First-principles data

r²SCAN+U predicts that super-tetragonal BiFeO3 has a film strain on (0001) sapphire for the best lattice match with symmetry preserved of 3.5 %, a smallest supercell area matching sapphire(0001) to within 2% of 133 Å², a lattice mismatch strain with Si(001) for the best simple match that retains symmetry of 3.5 % and a film strain on (0001) sapphire in the best-matching simple epitaxial relationship of 3.5 %.